Simulation summary

Q: What does DFT (r2SCAN) give for HfScB4 (P6/mmm) (m/n superlattice, m = 2, n = 2) (remark: doubtful)?
A: The λ_e-ph is 0.315.

Task: estimate the DFT (r2SCAN) result for Sc2IrCu (Fm-3m).
Answer: λ_e-ph 0.276 and average distance an electron travels between collisions at 300 K 9.023 nm

Q: What does DFT (r2SCAN) give for Nb2HfC3 (Immm) (with the lattice vectors of Nb2TiC3)?
A: The λ_e-ph is 0.588 and the average distance an electron travels between collisions at 300 K is 6.197 nm.

Q: What does DFT (r2SCAN) give for Ag3Ga (Pm-3m)?
A: The λ_e-ph is 0.530 and the average distance an electron travels between collisions at 300 K is 10.10 nm.